Simulation summary

At the r²SCAN level, Li2Si4O9 (P-1) shows a unit cell volume (30 atoms) of 369.0 Å³.
At the SevenNet-l3i5 (machine-learned potential) level, AuSn2In2 (C222) shows a conventional cell volume (20 atoms) of 519.3 Å³.
At the DFT-LDA level, WNi8 (I4/mmm) shows a volume of the unit cell of 190.0 Å³ and a number of atoms in the cell of 18.
According to r²SCAN, TaCoSi2 (Pnma) has a unit cell volume (48 atoms) of 614.4 Å³ and a volume per atom of 12.80 Å³.
At the r²SCAN level, Sr2MnOS3 (P2_1) shows a unit cell volume (Z = 8) of 1222 Å³.
According to r²SCAN, RuNbO4 (Pc) has a volume of the conventional unit cell of 183.1 Å³ and a number of formula units Z of 2.
At the r²SCAN+rVV10 level, LaBi3S6 (P21/m) shows a unit cell volume of 519.2 Å³ and a number of atoms in the cell of 20.
According to DFT-LDA, Pd3PtSe4S4 (P-1) (remark: doubtful: it relaxed to a cell whose proportions differ from the given one's by over 8%) has a volume of the conventional unit cell (Z = 1) of 226.6 Å³.